Simulation summary

* C49-TiSi2/F-terminated diamond(111) contact: r2SCAN with HSE06 band edges (remark: this method failed its lab check) n-SBH 1.20 eV, p-SBH 4.09 eV
* Fm-3m LaSe(100)/I-42d MgGeAs2(001) Schottky contact: r2SCAN+rVV10 with HSE06 band edges (remark: this method failed a lab check: a barrier's change between two metals on one substrate) n-SBH 1.11 eV, p-SBH 0.403 eV
* Fm-3m HfB12(111) on Pnma MoO3(100): r2SCAN+rVV10 with HSE06 band edges (remark: this method failed a lab check: a barrier's change between two metals on one substrate) n-SBH 0.23 eV, p-SBH 2.97 eV
* NiSi0.5Ge0.5(010)//Si0.5Ge0.5(001) interface, N on Ge/Si site, 2D concentration of 1.62×10¹⁴ atoms per cm²: r2SCAN (remark: another sort of site lies lower; a lone dopant may differ; an idealized interface; this method failed its lab check) n-type SBH 0.50 eV, p-type SBH 0.10 eV
* Pnma Co2Si(001)/Fm-3m HfO2(111) Schottky contact: r2SCAN+rVV10 with HSE06 band edges (remark: this method failed a lab check: a barrier's change between two metals on one substrate) n-SBH 1.97 eV, p-SBH 3.46 eV
* Ir(111) on LiNbO3(11−20) (lithium niobate structure): r2SCAN+rVV10 with HSE06 band edges n-SBH 1.41 eV
* PdTe2/6H-SiC(000-1) contact: r2SCAN with HSE06 band edges (remark: this method failed its lab check) n-SBH 0.90 eV, p-SBH 2.01 eV
* Y3Si5/Si(110) contact, with segregated W: r2SCAN with HSE06 band edges (remark: this method failed its lab check) n-SBH 0.73 eV, p-SBH 0.39 eV